{"formula": "BaNb₇O₉", "sg": "P4/mmm, No. 123", "xc": "r2SCAN meta-GGA", "plasma frequency ω_p [eV]": 3.0, "root mean square electron velocity on the Fermi surface [×10⁶ m/s]": 0.46, "spin-summed Fermi-level DOS [per eV per atom]": 0.20, "electron–phonon mass-enhancement parameter λ": 0.30, "transport EPC parameter": 0.33, "phonon energy at which the cumulative transport electron-phonon coupling reaches half its total [meV]": 26}
{"formula": "CoGaAl", "sg": "Pnma, No. 62", "xc": "r2SCAN meta-GGA", "plasma frequency ω_p [eV]": 3.6, "root mean square electron velocity on the Fermi surface [×10⁶ m/s]": 0.41, "spin-summed Fermi-level DOS [per eV per atom]": 0.44, "electron–phonon mass-enhancement parameter λ": 0.22, "transport EPC parameter": 0.22, "phonon energy at which the cumulative transport electron-phonon coupling reaches half its total [meV]": 25}
{"formula": "BaNi₂P₂", "sg": "I4/mmm, No. 139", "xc": "r2SCAN meta-GGA", "ω_p (E ∥ a) [eV]": 5.7, "ħω_p,c [eV]": 3.1}
{"formula": "NiCuAuZn", "sg": "Pmmm, No. 47", "xc": "r2SCAN meta-GGA", "plasma frequency ω_p [eV]": 5.4, "root mean square electron velocity on the Fermi surface [×10⁶ m/s]": 0.79, "spin-summed Fermi-level DOS [per eV per atom]": 0.24, "electron–phonon mass-enhancement parameter λ": 0.13, "transport EPC parameter": 0.15, "phonon energy at which the cumulative transport electron-phonon coupling reaches half its total [meV]": 13}
{"formula": "Zr₄Sb₂AsP", "sg": "P3̄m1, No. 164", "xc": "r2SCAN meta-GGA", "plasma frequency ω_p [eV]": 2.4, "root mean square electron velocity on the Fermi surface [×10⁶ m/s]": 0.40, "spin-summed Fermi-level DOS [per eV per atom]": 0.30, "electron–phonon mass-enhancement parameter λ": 0.17, "transport EPC parameter": 0.20, "phonon energy at which the cumulative transport electron-phonon coupling reaches half its total [meV]": 20}
{"formula": "iridium(IV) oxide", "sg": "P4₂/mnm, No. 136", "xc": "r2SCAN meta-GGA", "plasma frequency ω_p [eV]": 3.9, "root mean square electron velocity on the Fermi surface [×10⁶ m/s]": 0.37, "ħω_ln [meV]": 48, "coupling-weighted RMS phonon energy [meV]": 64, "electron-phonon coupling constant λ times mean square phonon energy [meV²]": 690, "phonon energy at which the cumulative electron-phonon coupling λ(ω) reaches half its total [meV]": 70}
{"formula": "Pd₅HgAs", "sg": "P4/mmm, No. 123", "xc": "PBEsol + spin-orbit coupling", "plasma frequency ω_p [eV]": 5.0, "root mean square electron velocity on the Fermi surface [×10⁶ m/s]": 0.64, "ħω_ln [meV]": 13, "coupling-weighted RMS phonon energy [meV]": 16, "electron-phonon coupling constant λ times mean square phonon energy [meV²]": 45, "phonon energy at which the cumulative electron-phonon coupling λ(ω) reaches half its total [meV]": 13}
{"formula": "Sc₃TlB", "sg": "Pm3̄m, No. 221", "xc": "PBEsol + spin-orbit coupling", "plasma frequency ω_p [eV]": 2.5, "root mean square electron velocity on the Fermi surface [×10⁶ m/s]": 0.20, "spin-summed Fermi-level DOS [per eV per atom]": 1.18, "electron–phonon mass-enhancement parameter λ": 0.76, "transport EPC parameter": 0.78, "phonon energy at which the cumulative transport electron-phonon coupling reaches half its total [meV]": 18}
{"formula": "Ca₂IrSi", "sg": "R3m, No. 160", "xc": "PBEsol + spin-orbit coupling", "plasma frequency ω_p [eV]": 3.9, "root mean square electron velocity on the Fermi surface [×10⁶ m/s]": 0.44, "ħω_ln [meV]": 10, "coupling-weighted RMS phonon energy [meV]": 17, "electron-phonon coupling constant λ times mean square phonon energy [meV²]": 180, "phonon energy at which the cumulative electron-phonon coupling λ(ω) reaches half its total [meV]": 7.8}
{"formula": "Ti4C3O", "sg": "Cmmm", "xc": "r2SCAN meta-GGA", "plasma frequency ω_p [eV]": 4.9, "root mean square electron velocity on the Fermi surface [×10⁶ m/s]": 0.56, "spin-summed Fermi-level DOS [per eV per atom]": 0.30, "electron–phonon mass-enhancement parameter λ": 0.37, "transport EPC parameter": 0.45, "phonon energy at which the cumulative transport electron-phonon coupling reaches half its total [meV]": 42}
{"formula": "CaAu₂Si₂", "sg": "I4/mmm, No. 139", "xc": "PBEsol + spin-orbit coupling", "plasma frequency ω_p [eV]": 5.5, "root mean square electron velocity on the Fermi surface [×10⁶ m/s]": 0.88, "spin-summed Fermi-level DOS [per eV per atom]": 0.27, "electron–phonon mass-enhancement parameter λ": 0.38, "transport EPC parameter": 0.39, "phonon energy at which the cumulative transport electron-phonon coupling reaches half its total [meV]": 8.3}
{"formula": "ErNiP", "sg": "P63/mmc", "xc": "r2SCAN meta-GGA", "ω_p (E ∥ a) [eV]": 3.9, "ħω_p,c [eV]": 3.3}
{"formula": "Sr₃Ta₄O₁₂", "sg": "Im3̄, No. 204", "xc": "PBEsol + spin-orbit coupling", "plasma frequency ω_p [eV]": 3.7, "root mean square electron velocity on the Fermi surface [×10⁶ m/s]": 0.63, "spin-summed Fermi-level DOS [per eV per atom]": 0.18, "electron–phonon mass-enhancement parameter λ": 0.21, "transport EPC parameter": 0.24, "phonon energy at which the cumulative transport electron-phonon coupling reaches half its total [meV]": 40}
{"formula": "Mg₂Ga₅", "sg": "I4/mmm, No. 139", "xc": "r2SCAN meta-GGA", "plasma frequency ω_p [eV]": 4.9, "root mean square electron velocity on the Fermi surface [×10⁶ m/s]": 0.90, "spin-summed Fermi-level DOS [per eV per atom]": 0.21, "electron–phonon mass-enhancement parameter λ": 0.38, "transport EPC parameter": 0.36, "phonon energy at which the cumulative transport electron-phonon coupling reaches half its total [meV]": 15}
{"formula": "Mg3RhAu2In3", "sg": "P-62m", "xc": "r2SCAN meta-GGA", "plasma frequency ω_p [eV]": 5.1, "root mean square electron velocity on the Fermi surface [×10⁶ m/s]": 0.85, "spin-summed Fermi-level DOS [per eV per atom]": 0.26, "electron–phonon mass-enhancement parameter λ": 0.32, "transport EPC parameter": 0.32, "phonon energy at which the cumulative transport electron-phonon coupling reaches half its total [meV]": 8.2}
{"formula": "Ru₂Si", "sg": "Pnma, No. 62", "xc": "r2SCAN meta-GGA", "plasma frequency ω_p [eV]": 3.6, "root mean square electron velocity on the Fermi surface [×10⁶ m/s]": 0.31, "spin-summed Fermi-level DOS [per eV per atom]": 0.70, "electron–phonon mass-enhancement parameter λ": 0.45, "transport EPC parameter": 0.46, "phonon energy at which the cumulative transport electron-phonon coupling reaches half its total [meV]": 20}
{"formula": "FeSi-type RhSn", "xc": "r2SCAN meta-GGA", "plasma frequency ω_p [eV]": 1.9, "root mean square electron velocity on the Fermi surface [×10⁶ m/s]": 0.32, "spin-summed Fermi-level DOS [per eV per atom]": 0.23, "electron–phonon mass-enhancement parameter λ": 0.15, "transport EPC parameter": 0.15, "phonon energy at which the cumulative transport electron-phonon coupling reaches half its total [meV]": 14}
{"formula": "Nb10Si6C", "sg": "P-31m", "xc": "r2SCAN meta-GGA", "ω_p (E ∥ a) [eV]": 3.4, "ħω_p,c [eV]": 3.5}
{"formula": "Sc₄SbS₂", "sg": "Cmcm, No. 63", "xc": "PBEsol + spin-orbit coupling", "ω_p (E ∥ a) [eV]": 2.4, "b-axis plasma energy [eV]": 1.8, "ħω_p,c [eV]": 1.9}
{"formula": "Zr₅Ni₄Al", "sg": "P4/m, No. 83", "xc": "r2SCAN meta-GGA", "ω_p (E ∥ a) [eV]": 2.3, "ħω_p,c [eV]": 3.4}
{"formula": "Pd₂AgZn", "sg": "P4/mmm, No. 123", "xc": "r2SCAN meta-GGA", "plasma frequency ω_p [eV]": 6.6, "root mean square electron velocity on the Fermi surface [×10⁶ m/s]": 1.04, "ħω_ln [meV]": 13, "coupling-weighted RMS phonon energy [meV]": 16, "electron-phonon coupling constant λ times mean square phonon energy [meV²]": 27, "phonon energy at which the cumulative electron-phonon coupling λ(ω) reaches half its total [meV]": 14}
{"formula": "B2 HoRh", "xc": "r2SCAN meta-GGA", "plasma frequency ω_p [eV]": 4.7, "root mean square electron velocity on the Fermi surface [×10⁶ m/s]": 0.61, "ħω_ln [meV]": 9.4, "coupling-weighted RMS phonon energy [meV]": 12, "electron-phonon coupling constant λ times mean square phonon energy [meV²]": 16, "phonon energy at which the cumulative electron-phonon coupling λ(ω) reaches half its total [meV]": 10}